First-principles data

vdW-DF3-opt1 gives ordered Cd₀.₆Zn₀.₄S₀.₆Te₀.₄ (I-4m2, tetragonal) a cell volume V (20 atoms) of 523.9 Å³.

r2SCAN predicts that Na2SrSbF (P4/mmm) has a cell volume V (Z = 1) of 116.6 Å³.

r2SCAN predicts that elpasolite LuKCs₂F₆ has a volume of the conventional unit cell (40 atoms) of 821.2 Å³.

PBEsol predicts that CoRh (R-3m, rhombohedral) has a unit cell volume (hexagonal axes, Z = 3) of 73.28 Å³.